DFT results

[DFT (r2SCAN)] CsMn4P3 (P4/mmm, No. 123): net magnetic moment μ = 0.00 Bohr magnetons per atom
[DFT (r2SCAN)] Zr3Nb2Si3N (P63/mcm, No. 193): net magnetic moment μ = 0.00 Bohr magnetons per atom
[DFT (r2SCAN)] YIr2Ge2 (I4/mmm, No. 139): net magnetic moment μ = 0.00 Bohr magnetons per atom
[hybrid DFT (HSE06)] Na6(SO4)2ClF (Fm-3m): net magnetic moment μ = 0.00 Bohr magnetons per atom